compound, space group, functional, result
Y6SbAs3P2, C2/m, r²SCAN, barycentre of the filled part of the As 4s band referenced to the Fermi energy -10.39 eV; number of electrons in occupied 4p states per As atom 4.0; barycentre of the filled part of the As 4p band referenced to the Fermi energy -2.28 eV; number of electrons in occupied 3p states per P atom 4.0; barycentre of the filled part of the P 3p band referenced to the Fermi energy -2.37 eV
Ag1 Br6 Sb1 Tl1, "P-31c, No. 163", r²SCAN+rVV10, barycentre of the filled part of the Sb 5s band referenced to the Fermi energy -8.11 eV; number of electrons in occupied 5p states per Sb atom 2.2; number of electrons in occupied 4p states per Br atom 5.3; barycentre of the filled part of the Br 4p band referenced to the Fermi energy -2.43 eV
Bi1 La5 Se4, "Immm, No. 71", r²SCAN+rVV10, barycentre of the filled part of the Bi 6p band referenced to the Fermi energy -2.47 eV; number of electrons in occupied 4p states per Se atom 4.5; barycentre of the filled part of the Se 4p band referenced to the Fermi energy -4.40 eV
La6 P2 S1 Te3, "C2/m, No. 12", r²SCAN+rVV10, barycentre of the filled part of the Te 5s band referenced to the Fermi energy -11.85 eV; number of electrons in occupied 5p states per Te atom 4.4; barycentre of the filled part of the Te 5p band referenced to the Fermi energy -3.54 eV; number of electrons in occupied 3p states per S atom 4.5; barycentre of the filled part of the S 3p band referenced to the Fermi energy -4.62 eV
Ag1 Pu1 S4 Ti1, "Imma, No. 74", r²SCAN, barycentre of the filled part of the Ti 3d band referenced to the Fermi energy -3.43 eV; number of electrons in occupied 3p states per S atom 4.6; barycentre of the filled part of the S 3p band referenced to the Fermi energy -3.49 eV
As2 Cu1 Sn1, "I-42d, No. 122", r²SCAN, barycentre of the filled part of the As 4s band referenced to the Fermi energy -10.85 eV; number of electrons in occupied 4p states per As atom 3.7; barycentre of the filled part of the As 4p band referenced to the Fermi energy -2.91 eV
Cr1 Cu1 In1 S4, "Imma, No. 74", r²SCAN, barycentre of the filled part of the Cr 3d band referenced to the Fermi energy -2.11 eV; number of electrons in occupied 3p states per S atom 4.7; barycentre of the filled part of the S 3p band referenced to the Fermi energy -2.88 eV
Ba2 In2 Sb3, "C2/m, No. 12", r²SCAN+rVV10, barycentre of the filled part of the Sb 5s band referenced to the Fermi energy -9.09 eV; number of electrons in occupied 5p states per Sb atom 4.1; barycentre of the filled part of the Sb 5p band referenced to the Fermi energy -2.35 eV
Ge1 Ta2 Te4, "P21/c, No. 14", r²SCAN+rVV10, barycentre of the filled part of the Te 5s band referenced to the Fermi energy -11.75 eV; number of electrons in occupied 5p states per Te atom 4.1; barycentre of the filled part of the Te 5p band referenced to the Fermi energy -3.53 eV
Cl5 Cu1 Pd1 Tl1, "C2/c, No. 15", r²SCAN+U+rVV10, barycentre of the filled part of the Pd 4d band referenced to the Fermi energy -3.51 eV; number of electrons in occupied 3p states per Cl atom 5.4; barycentre of the filled part of the Cl 3p band referenced to the Fermi energy -3.41 eV
La6PTe5, C2/m, r²SCAN+rVV10, barycentre of the filled part of the Te 5s band referenced to the Fermi energy -12.09 eV; number of electrons in occupied 5p states per Te atom 4.4; barycentre of the filled part of the Te 5p band referenced to the Fermi energy -3.83 eV